DFT results

Q: What does SevenNet-l3i5 (machine-learned potential) give for Fe in Fm-3m?
A: The unit cell volume is 42.63 Å³ and the number of atoms in the cell is 4.

Task: estimate the r2SCAN result for La2YAl in P4/mmm, no. 123.
Answer: unit cell volume 119.2 Å³ and number of formula units Z 1

Task: estimate the PBEsol result for Ba2TiZrO6 in P4/mmm, no. 123.
Answer: unit cell volume 135.9 Å³, number of formula units Z 1 and volume per atom 13.59 Å³

Q: What does r2SCAN give for GdScO3 in Pnma?
A: The unit cell volume is 250.2 Å³ and the number of formula units Z is 4.

Q: What does r2SCAN give for CsSbSe2 in P21/c, no. 14?
A: The unit cell volume (16 atoms) is 590.2 Å³.

Q: What does PBEsol give for Tl2TeO6 in P42/mnm, no. 136?
A: The unit cell volume is 243.2 Å³ and the number of atoms in the cell is 18.

Q: What does PBE give for RbAu in Pm-3m, no. 221?
A: The unit cell volume is 71.69 Å³ and the number of atoms in the cell is 2.

Task: estimate the revPBE result for Ti3Ag in Pm-3m, no. 221.
Answer: unit cell volume 70.11 Å³ and number of atoms in the cell 4

Q: What does MACE-MPA-0 (machine-learned potential) give for Ca2SnO4 in Pbam, no. 55?
A: The unit cell volume (Z = 2) is 189.1 Å³ and the volume per atom is 13.50 Å³.

Task: estimate the r2SCAN result for GdPtPb in P-62m, no. 189.
Answer: unit cell volume (9 atoms) 207.5 Å³

Q: What does SevenNet-0 (machine-learned potential) give for Ba2CuWO6 in I4/mmm, no. 139?
A: The unit cell volume is 282.7 Å³ and the number of formula units Z is 2.

Q: What does r2SCAN give for Hg4N2ICl in P63/mmc?
A: The unit cell volume is 438.5 Å³, the number of formula units Z is 2 and the volume per atom is 27.41 Å³.

Q: What does r²SCAN+U+rVV10 give for Co(NO3)2·2H2O in P21/c?
A: The unit cell volume is 279.3 Å³, the number of atoms in the cell is 30 and the volume per atom is 9.310 Å³.

Q: What does r2SCAN give for SnTaGe2 in P3m1, no. 156?
A: The unit cell volume (Z = 3) is 284.2 Å³ and the volume per atom is 23.69 Å³.

Task: estimate the PBEsol result for MgCdSeTe in R3m, no. 160.
Answer: unit cell volume (hexagonal axes, 12 atoms) 362.9 Å³ and volume per atom 30.24 Å³

Q: What does PET-OMAD-S+D3(BJ) (machine-learned potential) give for C10H6Ga2F4N4 in C2/m (remark: doubtful: it relaxed to a cell whose proportions differ from the given one's by over 8%)?
A: The unit cell volume is 599.2 Å³, the number of formula units Z is 2 and the volume per atom is 11.52 Å³.